Compound; Space group; Method; Result
YZrZn3 intermetallic; Cmcm; DFT (r2SCAN); "E_above_hull 49 meV/atom; cohesive energy per atom 3.20 eV/atom; density of states at the Fermi level 0.77 per eV per atom; bare Sommerfeld coefficient 9.00 mJ/(mol K²); volumetric mass density 6.43 g/cm3"
AgPdSnS4 (silver palladium tin sulfide); Imma; DFT (r2SCAN); "E_above_hull 19 meV/atom; cohesive energy per atom 3.52 eV/atom; density of states at the Fermi level 0.26 per eV per atom; bare Sommerfeld coefficient 4.27 mJ/(mol K²); volumetric mass density 5.26 g/cm3; formation enthalpy with spin-orbit coupling -0.364 eV/atom"
Fe6CoRh5; Immm; DFT (r2SCAN); "E_above_hull 11 meV/atom; cohesive energy per atom 5.21 eV/atom; density of states at the Fermi level 0.79 per eV per atom; bare Sommerfeld coefficient 22.4 mJ/(mol K²); volumetric mass density 9.60 g/cm3"
Ti2CoNiRh2Al2; P-4m2; DFT (r2SCAN); "E_above_hull 18 meV/atom; cohesive energy per atom 5.43 eV/atom; density of states at the Fermi level 0.53 per eV per atom; bare Sommerfeld coefficient 10.08 mJ/(mol K²); volumetric mass density 7.36 g/cm3"
Y4SbAsS2; P2/m; DFT (r2SCAN); "E_above_hull 43 meV/atom; cohesive energy per atom 5.39 eV/atom; density of states at the Fermi level 0.34 per eV per atom; bare Sommerfeld coefficient 6.48 mJ/(mol K²); volumetric mass density 5.29 g/cm3; formation enthalpy with spin-orbit coupling -1.912 eV/atom"
Fe2PdPt3 intermetallic; Fddd; DFT (r2SCAN); "E_above_hull 41 meV/atom; cohesive energy per atom 5.33 eV/atom; density of states at the Fermi level 0.53 per eV per atom; bare Sommerfeld coefficient 7.56 mJ/(mol K²); volumetric mass density 15.43 g/cm3; formation enthalpy with spin-orbit coupling -0.235 eV/atom"
MgScTa2N4 (magnesium scandium tantalum nitride); P2/m; DFT (r2SCAN); "E_above_hull 119 meV/atom; cohesive energy per atom 6.60 eV/atom; density of states at the Fermi level 0.31 per eV per atom; bare Sommerfeld coefficient 5.92 mJ/(mol K²); volumetric mass density 9.55 g/cm3; formation enthalpy with spin-orbit coupling -1.492 eV/atom"
Sc3IrGa2 intermetallic; P4/mmm; DFT (r2SCAN); "E_above_hull 22 meV/atom; cohesive energy per atom 4.96 eV/atom; density of states at the Fermi level 0.40 per eV per atom; bare Sommerfeld coefficient 5.70 mJ/(mol K²); volumetric mass density 7.20 g/cm3; formation enthalpy with spin-orbit coupling -0.801 eV/atom"
Sr2Au2Bi3 intermetallic; C2/m; r2SCAN+rVV10; "E_above_hull 106 meV/atom; cohesive energy per atom 3.34 eV/atom; density of states at the Fermi level 0.27 per eV per atom; bare Sommerfeld coefficient 4.48 mJ/(mol K²); volumetric mass density 9.90 g/cm3; formation enthalpy with spin-orbit coupling -0.593 eV/atom"
La3IrPt2Zn3; P-62m; DFT (r2SCAN); "E_above_hull 10 meV/atom; cohesive energy per atom 4.72 eV/atom; density of states at the Fermi level 0.60 per eV per atom; bare Sommerfeld coefficient 12.87 mJ/(mol K²); volumetric mass density 10.22 g/cm3; formation enthalpy with spin-orbit coupling -0.843 eV/atom"
SrCoAl2 intermetallic; Cmcm; DFT (r2SCAN); "E_above_hull 162 meV/atom; cohesive energy per atom 3.66 eV/atom; density of states at the Fermi level 0.49 per eV per atom; bare Sommerfeld coefficient 4.64 mJ/(mol K²); volumetric mass density 3.98 g/cm3"
La2Pd6GaB (lanthanum palladium gallium boride); Pmmn; DFT (r2SCAN); "E_above_hull 68 meV/atom; cohesive energy per atom 4.91 eV/atom; density of states at the Fermi level 0.42 per eV per atom; bare Sommerfeld coefficient 9.8 mJ/(mol K²); volumetric mass density 8.99 g/cm3"